Ge1 Ti1 Zr1 (P-62m); vdW-DF2; unit cell volume (Z = 3): 173.4 Å³
pyrite-type MnTe2 (Pa-3); revTPSS; unit cell volume (12 atoms): 278.9 Å³
Hf2 N3 Sc1 (Immm); PBEsol; unit cell volume (12 atoms): 135.3 Å³; volume per atom: 11.28 Å³
Bi2 O12 Si3 Sr3 (Ia-3d); r2SCAN; unit cell volume: 2202 Å³; number of formula units Z: 8
Hf3 O8 Si1 (I-42m); r2SCAN; unit cell volume: 253.4 Å³; number of formula units Z: 2
Au1 Hg1 P2 Pb1 (Cm); PBEsol; unit cell volume: 437.1 Å³; number of atoms in the cell: 20
Ag3 In1 (P-3m1); PET-MAD-S 1.6 (machine-learned potential); unit cell volume: 75.51 Å³; number of atoms in the cell: 4
NiAg (P4/mmm); LDA; unit cell volume (Z = 1): 26.11 Å³
PtB (I4/mmm); PET-MAD-S 1.6 (machine-learned potential); unit cell volume: 110.8 Å³; number of formula units Z: 4
K1 O3 (P21); r2SCAN; unit cell volume: 119.8 Å³; number of formula units Z: 2
CuAu-type In0.5Ga0.5P; LDA; unit cell volume (4 atoms): 89.76 Å³
Hf3 Se8 Te2 V2 (P3m1); PBE+D3(BJ); unit cell volume: 342.4 Å³; number of formula units Z: 1